Calculated properties

| formula | symmetry | theory | hull distance [meV/atom] | cohesive energy E_c [eV/atom] | electronic DOS g(E_F) [per eV per atom] | band-structure Sommerfeld coefficient γ_band [mJ/(mol K²)] | crystal density [g/cm^3] |
|---|---|---|---|---|---|---|---|
| NbCo2B2 | I4/mmm | r2SCAN | 16 | 6.14 | 0.54 | 6.40 | 8.09 |